First-principles data

UIr₂Si₂ (uranium iridium silicide) (P4/nmm, tetragonal)
functional: GGA-PBEsol
remark: not the ground state
net magnetic moment μ: 0.21 μB/atom